Calculated properties

At the r2SCAN with HSE06 band edges level, GdSi2 on ZnO(000-1) (remark: this method failed its lab check; 4f levels left out) shows an n-SBH of -0.75 eV and a p-SBH of 3.25 eV.
At the r2SCAN+rVV10 with HSE06 band edges level, single-layer SnO/Hf (10-10) (remark: the sheet didn't stay whole; this method failed a lab check: a barrier's change between two contacts, against spectra) shows an n-SBH of 1.911 eV and a p-SBH of 2.077 eV.
According to r2SCAN with HSE06 band edges, AlGaAs2 (110) contacted by YSb (remark: this method failed a lab check: a barrier's change between two contacts on one III–V crystal; this method failed a lab check: a barrier's change between two nitrides or other such compounds on Si or Ge) has an n-SBH of 1.04 eV and a p-SBH of 0.70 eV.
At the r2SCAN+rVV10 with HSE06 band edges level, an orthorhombic ZrSi (001) contact on orthorhombic Si2N2O (110) (remark: this method failed a lab check: a barrier's change between two metals on one substrate) shows an n-SBH of 3.47 eV and a p-SBH of 3.18 eV.
At the r2SCAN with HSE06 band edges level, GaSb (100) contacted by Ti5Si3 (remark: this method failed a lab check: a barrier's change between two contacts on one III–V crystal; this method failed a lab check: a barrier's change between two nitrides or other such compounds on Si or Ge) shows an n-SBH of 0.447 eV and a p-SBH of 0.0908 eV.
According to r2SCAN with hybrid band edges, a film of amorphous Al0.7Ge0.3O1.65 on Ge (remark: a learned potential made the glass; this method failed its lab check) has a ΔE_c (barrier for electrons) of 2.532 eV and a ΔE_v (barrier for holes) of 3.505 eV.
According to r2SCAN with HSE06 band edges, AlN (0001) contacted by Hf5Ga3 (remark: this method failed its lab check) has an n-SBH of 2.39 eV and a p-SBH of 3.22 eV.
At the r2SCAN+rVV10 with HSE06 band edges level, P6/mmm AlB2(0001) on Fm-3m Mg2Sn(111) (remark: this method failed a lab check: a barrier's change between two metals on one substrate) shows an n-SBH of 0.17 eV and a p-SBH of -0.13 eV.